DFT results

Formula  Symmetry  Theory  Remark  Result
Cd3In2GeO8  Cm  DFT-LDA  -  cell volume V 368.7 Å³; number of atoms in the cell 28
K4CaZnO4  I222  r2SCAN meta-GGA  -  cell volume (Z = 2) 362.8 Å³
Y3CuZn2  P4/mmm  HSEsol  -  conventional cell volume (6 atoms) 130.4 Å³; volume per atom 21.73 Å³
Sr2RuTaO6  P4/mmm  SevenNet-l3i5 (machine-learned potential)  -  unit cell volume (10 atoms) 131.0 Å³
Rb3HfAsS2  Cm  DFT (PBE)  -  cell volume V (Z = 2) 480.1 Å³
rhombohedral PrAlO3  -  LAK  -  volume of the conventional unit cell (hexagonal axes) 328.5 Å³; number of atoms in the cell 30
AgCuZn2  P4/mmm  DFT (PBE)  -  cell volume (Z = 1) 58.42 Å³
La3AuCu2  P4/mmm  vdW-DF2  -  unit cell volume 167.2 Å³; number of atoms in the cell 6
ZnInF5  C2/c  r2SCAN meta-GGA  -  cell volume V (28 atoms) 390.3 Å³; volume per atom 13.94 Å³
Fe5Pd2PtNi2  P4mm  DFT (PBEsol)  -  volume of the unit cell 123.4 Å³; number of formula units Z 1
NbAlSb  P4/nmm  r2SCAN meta-GGA  -  volume of the unit cell 118.0 Å³; number of formula units Z 2; volume per atom 19.66 Å³
Si3GeS4  Cm  rVV10  -  unit-cell volume 367.3 Å³; number of formula units Z 2
BaPtAs2O5  Pnma  r2SCAN meta-GGA  -  unit cell volume (36 atoms) 618.1 Å³; volume per atom 17.17 Å³
In2GaN3  P-3m1  PBE+D3  -  unit cell volume 70.27 Å³; number of atoms in the cell 6
Hf6CN2  P-31m  DFT (PBEsol)  -  unit cell volume (9 atoms) 139.0 Å³; volume per atom 15.44 Å³
Co2AlSi  Fm-3m  HSE06 hybrid DFT  -  unit cell volume 172.6 Å³; number of atoms in the cell 16; volume per atom 10.79 Å³
LaInN  P4/nmm  r2SCAN meta-GGA  -  unit cell volume 159.9 Å³; number of formula units Z 2
TiIr2Al  Fm-3m  mBEEF  -  unit cell volume 223.6 Å³; number of atoms in the cell 16; volume per atom 13.98 Å³
ScPaS4  C2/m  r2SCAN+rVV10  -  conventional cell volume (Z = 2) 300.6 Å³
CoFe3Ni4  P4/mmm  DFT (PBEsol)  -  cell volume V (8 atoms) 85.32 Å³
Ba2GeO2S2  P21/m  DFT (PBEsol)  -  unit cell volume (14 atoms) 303.8 Å³; volume per atom 21.70 Å³
MgHg4S3Te2  R3m  MACE-MPA-0 (machine-learned potential)  -  volume of the unit cell (hexagonal axes) 918.4 Å³; number of atoms in the cell 30
BaCaN  R3m  r2SCAN+rVV10  -  volume of the conventional unit cell (hexagonal axes, 9 atoms) 257.3 Å³
LaIrCo2  C2/m  vdW-DF-cx  -  cell volume V (Z = 2) 142.8 Å³; volume per atom 17.85 Å³
Al2B2N3P  Amm2  PET-OMAD-S (machine-learned potential)  -  unit-cell volume (Z = 2) 158.4 Å³; volume per atom 9.899 Å³
Pb3Si4C2Ge5  R3m  DFT-LDA  -  unit-cell volume (hexagonal axes) 909.0 Å³; number of atoms in the cell 42; volume per atom 21.64 Å³
MnPb3Se2Te2  Pm  SevenNet-0 (machine-learned potential)  not the ground state  volume of the conventional unit cell (Z = 1) 254.4 Å³
LiPbN  P42/mmc  DFT (PBE)  -  unit cell volume (Z = 2) 103.9 Å³
Hf3Pd2Al7  R-3m  r2SCAN meta-GGA  -  volume of the conventional unit cell (hexagonal axes) 595.8 Å³; number of formula units Z 3
InNaO  P4/mmm  DFT (PBE)  -  conventional cell volume (3 atoms) 52.57 Å³
ZrAl2  Fd-3m  DFT (PBEsol)  -  cell volume (24 atoms) 416.3 Å³; volume per atom 17.35 Å³
Hf4ZrTiN4  P2/m  HSE06 hybrid DFT  -  cell volume V (10 atoms) 134.9 Å³; volume per atom 13.49 Å³